{"formula": "Ba1 Bi2 F8", "sg": "C2/m, No. 12", "case": "electrons as charge carriers", "xc": "HSE06+SOC", "highest power factor over relaxation time (300 K) [×10¹⁰ W/(m K² s)]": 12, "highest power factor over relaxation time (600 K) [×10¹⁰ W/(m K² s)]": 19, "highest power factor over relaxation time (900 K) [×10¹⁰ W/(m K² s)]": 23}
{"formula": "Ag2 F8 Ga1 Pb1", "sg": "P2/m, No. 10", "xc": "r2SCAN meta-GGA", "field gradient Vzz (Ag) [×10²¹ V/m²]": -9.48, "field gradient's asymmetry (Ag)": 0.65, "field gradient Vzz (Pb) [×10²¹ V/m²]": 18.1, "field gradient's asymmetry (Pb)": 0.37, "field gradient Vzz (Ga) [×10²¹ V/m²]": 3.04, "field gradient's asymmetry (Ga)": 0.50}
{"formula": "As2 Fe1 La1 Ni1", "sg": "I-4m2, No. 119", "xc": "r2SCAN+SOC", "orbital moments (spins along c, Fe) [μB]": 0.054, "orbital moments (spins along c, Ni) [μB]": 0.001, "orbital moments (spins along [1 −1 0], Ni) [μB]": 0.006}
{"formula": "C12H9N2O5PV", "sg": "P21/m, No. 11", "xc": "r2SCAN+rVV10", "calculated least direct gap [eV]": 1.20}
{"formula": "Co3 Li4 O16 Sb2 Sn3", "sg": "Cm, No. 8", "xc": "r2SCAN+U", "sizes of spin moments (with spin-orbit coupling, Co) [μB]": 2.56}
{"formula": "Al1 Zn1(100) surface", "sg": "P4/nmm, No. 129", "case": "7.0 Å film", "xc": "r2SCAN meta-GGA", "mean distance to the nearest neighbour [Å]": 2.653, "distance between the film's outermost nuclei [Å]": 5.433, "shortest distance between two atoms [Å]": 2.620}
{"formula": "FeAl3Si2(001) [Pbcn]/Mg2NF(001) [I41/amd]", "xc": "r2SCAN+rVV10 with HSE06 band edges", "remark": "this method failed a lab check: a barrier's change between two metals on one substrate", "electron barrier [eV]": 0.500, "hole barrier [eV]": 3.17}
{"formula": "Ba2 Bi2 Mg1", "sg": "Cmc21, No. 36", "xc": "r2SCAN+rVV10 and r2SCAN", "strongest Raman line [cm-1]": 93, "strongest Raman line percent of area": 17, "strongest Raman line efficiency [×10⁻⁹ per cm per sr]": 1600, "total Raman efficiency [×10⁻⁹ per cm per sr]": 9500, "mean electronic permittivity": 10.08}